[rVV10] ordered Ge0.5Si0.5CrTe3 [R3], freestanding sheet, 2-layer-thick film: cleaving energy = 0.38 J m⁻²
[DFT-r2SCAN] LiPd2Sb [Fm-3m]: room-temperature resistivity = 18.1 μΩ-cm
[DFT-r2SCAN] B4C2MgN2 [Cmce]: density = 2.28 g/cm3, E_coh = 6.38 eV atom⁻¹
[DFT-PBEsol] zinc-blende cadmium telluride [F-43m]: longitudinal acoustic velocity (polycrystalline average) = 3.210 km s⁻¹, shear sound speed (polycrystalline) = 1.544 km s⁻¹, θD from elastic constants = 159.2 K [measured: longitudinal speed of sound = 3.4 km/s (zincblende, 300 K), transverse speed of sound = 1.7 km/s (zincblende, 300 K), Debye temperature = 163 K (zinc blende, from elastic constants)]
[r²SCAN, quasi-harmonic to first order] tungsten aluminum boride MAB phase: mean linear thermal expansion coefficient at room temperature from r2SCAN = 6.5 10⁻⁶/K, average linear thermal expansion coefficient from 300 to 1000 K calculated with r2SCAN = 7.7 10⁻⁶/K, mode-averaged Grüneisen parameter at room temperature calculated with the r²SCAN functional = 1.68, isochoric temperature derivative of pressure at room temperature from r2SCAN = 4.66 MPa/K
[DFT-r2SCAN] CsCuSe [Cmcm]: density = 4.15 g/cm3, ΔE vs. competing phases = -45 meV per atom, E_coh = 3.22 eV atom⁻¹
[r²SCAN+rVV10] iodine pentoxide [P21/c]: computed smallest direct band-gap energy Eg,dir = 3.25 eV
[PW91] NiAs-type nickel(II) telluride: density of electronic states g(E) within roughly 0.2 eV on either side of the Fermi level = 0.599 states/eV per atom, average Fermi velocity = 4.897 10⁵ m/s